PBEsol+DMFT gives CoNiPt2 (P-6m2) an electronic heat capacity coefficient γ of 84.24 mJ/(mol K²). PBEsol+DMFT predicts that CoNi5Al (I4mm) has an electronic heat capacity coefficient γ of 111.09 mJ/(mol K²).